Simulation summary

Calculations on Ba6GaN (R-3) with r²SCAN yield a cohesive energy of 2.73 eV/atom and a density of 4.11 g/cm³. Calculations on tetragonal Li2UNpN4 (I-4m2, tetragonal) with r²SCAN yield a cohesive energy of 5.36 eV/atom, a density of 8.58 g/cm³ and a formation energy with spin-orbit coupling of -1.394 eV/atom. With r2SCAN+rVV10, we obtain for BaSr2F (Fd-3m) a cohesive energy of 3.30 eV/atom and a density of 3.02 g/cm³. With r2SCAN+rVV10, we obtain for triclinic CsAuI6 (P-1, triclinic) a cohesive energy of 2.17 eV/atom, a density of 5.44 g/cm³ and a formation energy with spin-orbit coupling of -0.495 eV/atom. With r²SCAN, we obtain for monoclinic Rb2CaPd3F12 (C2/m, monoclinic) a cohesive energy of 3.77 eV/atom and a density of 4.19 g/cm³.